First-principles data

## SiS2 [P6_322]
r2SCAN+D4 results
volume of the conventional unit cell (12 atoms): 333.4 Å³
volume per atom: 27.79 Å³

## Nb-Ru-Mo compound Nb3RuMo4 [P4/mmm]
DFT (LDA) results
cell volume V: 125.0 Å³
number of atoms in the cell: 8

## Mo-Ru compound MoRu [Pmma]
DFT (LDA) results
volume of the conventional unit cell: 56.41 Å³
number of atoms in the cell: 4
volume per atom: 14.10 Å³

## GeAs4S7 [P-3m1]
r2SCAN+rVV10 results
cell volume V (12 atoms): 241.5 Å³